Simulation summary

Calculations on K2Ba2Pt in R-3m with DFT-r2SCAN yield a formation energy of -0.43 eV/atom.
With DFT-r2SCAN, we obtain for BaGa4O7 in C2/c a shear modulus of 37 GPa and a Young's modulus of 99 GPa.
Calculations on Tl3Pu3TiS8 in R-3m with DFT-HSE06 yield a calculated least direct gap of 1.34 eV.
Calculations on Sc2TiCo5B2 in P4/mbm with DFT-r2SCAN yield a largest atomic moment of 0.70 μB, a magnetisation of 0.02 T and a size of the spin polarisation at Fermi level of 1 %.
With DFT-r2SCAN, we obtain for GdZnAl in P63/mmc a states at the Fermi level of 0.44 per eV per atom.
Calculations on ordered Hf0.5Zr0.5O2 in P-1 with DFT-r2SCAN yield a rms displacement at 298 K (O, a) of 0.070 Å, a rms displacement at 298 K (O, b) of 0.073 Å and a rms displacement at 298 K (O, c) of 0.072 Å.
Calculations on Mg2TiCo5B2 in P4/mbm with DFT-r2SCAN yield a states at the Fermi level per eV per atom of its element (Ti 3d) of 0.32, a states at the Fermi level per eV per atom of its element (Co 3d) of 0.41 and a states at the Fermi level per eV per atom of its element (B 2p) of 0.15.
With DFT-r2SCAN, we obtain for BaPdAs2 in Cmcm a magnetic moment of 0.00 μB/atom.
Calculations on scandium monoselenide in Cmcm with r2SCAN+rVV10 yield a plasma frequency of 3.17 eV, a rms Fermi velocity of 4.49 ×10⁵ m/s, a resistivity times mean free path of 23.5 ×10⁻¹⁶ Ω m², a lowest plasma frequency of 1.62 eV, a highest plasma frequency of 3.80 eV and a resistivity times mean free path along best axis of 16.8 ×10⁻¹⁶ Ω m².
With DFT-PBEsol, we obtain for a neutral Ca-site vacancy in ordered LiBa0.5Ca0.5P in P-3m1 (54-atom cell, from the pure elements) a formation energy of 2.98 eV.
With HSE06 with spin–orbit coupling, we obtain for Ba3Zn2As4 in C2/m a undoped Seebeck coefficient (best conducting, 300 K) of -46 μV/K, a undoped Seebeck coefficient (best conducting, 600 K) of -57 μV/K, a undoped Seebeck coefficient (best conducting, 900 K) of -63 μV/K, a undoped Seebeck coefficient (second, 300 K) of 39 μV/K, a undoped Seebeck coefficient (second, 600 K) of 44 μV/K and a undoped Seebeck coefficient (second, 900 K) of 41 μV/K.
Calculations on LiUI6 in P-31m with r2SCAN+rVV10 yield a magnetic moment of 0.00 μB/atom.
With r2SCAN with HSE06 band edges, we obtain for an Al-on-Ca antisite defect in alpha-calcium pentafluoroaluminate (remark: further charges may be stable) a zero phonon line (hole capture at charge -1) of 8.02 eV, a relaxation energy (hole capture at charge -1) of 2.21 eV, a mean phonon energy (hole capture at charge -1) of 51 meV, a lower bound on the Huang Rhys factor (hole capture at charge -1) of 43.1, a classical barrier to nonradiative capture (hole capture at charge -1) of 3.81 eV and an emission peak if radiative (hole capture at charge -1) of 5.81 eV.
Calculations on Ca6Ag2In in Immm with DFT-r2SCAN yield a formation energy of -0.30 eV/atom.
With DFT-r2SCAN, we obtain for Zr6FeAu2 in P-62m a site moments (Fe) of 0.89 μB.
Calculations on amorphous SiO2-Na2O-B2O3 (19 mol% Na2O and 17 mol% B2O3, balance SiO2) with r2SCAN+rVV10 (remark: a learned potential made the glass) yield a harmonic heat capacity (500 K) of 1.06 J/(g K) and a harmonic heat capacity (600 K) of 1.13 J/(g K).
With r2SCAN+rVV10, we obtain for La2SnSe5 in Pbam a colour CIELAB (L*) of 63, a colour CIELAB (a*) of 1, a colour CIELAB (b*) of -2 and a colour CIELAB (C*) of 2.
Calculations on sodium chromate(VI) in Cmcm (gap: own, wavelength: 203, period: 106, width: 32, height: 158) with Meep, on r2SCAN yield a wire-grid extinction ratio at 203 nm of 8.5 dB and a wire-grid transmittance at 203 nm of 54 %.
Calculations on Mo2NiRh6 in C2/m with DFT-r2SCAN yield a unscreened plasma energy of free electrons of 3.74 eV, a least unscreened plasma energy over polarisations of 3.58 eV, a lowest plasmon of 9.67 eV, a plasmonic quality −ε1/ε2 at 633 nm of 0.26, a sunlight absorbed by an opaque piece of 26 % and a daylight through a 10 nm film of 7 %.
Calculations on Sc6Pd7Al16 in Fm-3m with DFT-r2SCAN yield an electrons per atom (filled shells, Sc 3d) of 1.9, a band centre from the Fermi level (filled shells, Sc 3d) of -1.40 eV, an electrons per atom (filled shells, Pd 4d) of 9.3, a band centre from the Fermi level (filled shells, Pd 4d) of -4.39 eV, an electrons per atom (filled shells, Al 3p) of 2.3 and a band centre from the Fermi level (filled shells, Al 3p) of -3.71 eV.
Calculations on La3ScP5 in P63/mcm with DFT-r2SCAN yield an electrons per atom (filled shells, La 5d) of 2.1, an electrons per atom (filled shells, La 4f) of 0.2, a band centre from the Fermi level (filled shells, La 4f) of -1.31 eV, an electrons per atom (filled shells, Sc 3d) of 1.9, an electrons per atom (filled shells, P 3p) of 3.7 and a band centre from the Fermi level (filled shells, P 3p) of -1.98 eV.
With r2SCAN+rVV10, we obtain for EuAcCl4 in C2/c a magnetic moment of 1.18 μB/atom.
Calculations on Nb2VTe4 in C2/m with DFT-r2SCAN yield a formation energy of -0.58 eV/atom.
Calculations on SrCr2F6 in C2/m (at 300 K) with r2SCAN+U yield a frequency below which heat is carried in 100 nm grains (50%) of 55 cm-1 and a frequency below which heat is carried in 100 nm grains (90%) of 254 cm-1.